Q: What does DFT-r2SCAN give for Sr6Y2Ga4O15 (space group C2, monoclinic)?
A: The theoretical band gap is 4.24 eV.